Simulation summary

EAM (force field) gives NiCu3 in Pm-3m, No. 221 a unit cell volume of 46.44 Å³, a number of formula units Z of 1 and a volume per atom of 11.61 Å³. r²SCAN gives Mg2AgIn8 in P4/mmm, No. 123 a unit cell volume of 268.4 Å³ and a number of formula units Z of 1. vdW-DF3-opt2 gives Cu2SeS in P-6m2, No. 187 a unit cell volume of 222.4 Å³ and a number of formula units Z of 3. GGA-PBEsol predicts that ordered GaP0.2As0.8 in Imm2, No. 44 has a unit cell volume of 442.5 Å³, a number of atoms in the cell of 20 and a volume per atom of 22.13 Å³. r²SCAN predicts that Zr5C3Si2 in R-3m, No. 166 has a unit cell volume (hexagonal axes, 30 atoms) of 468.7 Å³. r²SCAN predicts that ZnS in P3m1 has a unit cell volume (Z = 8) of 313.2 Å³ and a volume per atom of 19.58 Å³. GGA-PBEsol predicts that ScBiS3 in P2_1/m, No. 11 has a unit cell volume of 248.6 Å³ and a number of atoms in the cell of 10. PBE+D3 gives InLiO in P4/mmm, No. 123 a unit cell volume of 40.39 Å³ and a number of formula units Z of 1. revPBE0 predicts that Mg2SiGeO6 in C2/m, No. 12 has a unit cell volume of 174.1 Å³, a number of formula units Z of 2 and a volume per atom of 8.703 Å³. GGA-PBE gives HfZrN in Cmmm, No. 65 a unit cell volume (12 atoms) of 191.2 Å³. PW91 predicts that scheelite-type yttrium orthovanadate in I4_1/a, No. 88 has a unit cell volume of 289.5 Å³ and a number of atoms in the cell of 24. EAM (force field) predicts that titanium trialuminide in C2/m, No. 12 has a unit cell volume (Z = 4) of 262.8 Å³. r2SCANh gives kyawthuite (bismuth antimonate) in C2/c, No. 15 a unit cell volume of 312.5 Å³ and a number of formula units Z of 4. r2SCAN+rVV10 gives Rb3Cr2H9 in R3m, No. 160 a unit cell volume (hexagonal axes) of 652.3 Å³, a number of formula units Z of 3 and a volume per atom of 15.53 Å³. r2SCAN+rVV10 predicts that BiSnCl5 in P2_1, No. 4 has a unit cell volume of 392.6 Å³ and a number of atoms in the cell of 14. HSE gives CuGa4AlTe8 in P-42m, No. 111 a unit cell volume (Z = 1) of 427.0 Å³. revPBE gives Cu12Sb4S13 tetrahedrite a unit cell volume (58 atoms) of 1158 Å³ and a volume per atom of 19.96 Å³. r2SCAN+rVV10 predicts that Ac2HfSeS4 in Pmc2_1, No. 26 has a unit cell volume (Z = 2) of 392.2 Å³. r2SCAN+rVV10 gives Cs2CdSnTe4 in I-42m, No. 121 a unit cell volume (Z = 2) of 621.0 Å³. r2SCAN+rVV10 predicts that AgNi2Au2Sn in Imm2, No. 44 has a unit cell volume of 195.0 Å³ and a number of atoms in the cell of 12. GGA-PBEsol predicts that MgCu2Zn3 in Cmmm has a unit cell volume of 174.9 Å³, a number of formula units Z of 2 and a volume per atom of 14.57 Å³. PET-OMAD-S (machine-learned potential) gives MgN6 in Fddd (remark: doubtful: it relaxed to a cell whose proportions differ from the given one's by over 8%) a unit cell volume of 995.6 Å³ and a number of formula units Z of 8. LDA predicts that In4GaSb2As3 in Cm, No. 8 has a unit cell volume of 575.3 Å³ and a number of atoms in the cell of 20. GGA-PBE predicts that Na2AuClBr2 in P3m1, No. 156 has a unit cell volume of 153.4 Å³ and a number of atoms in the cell of 6.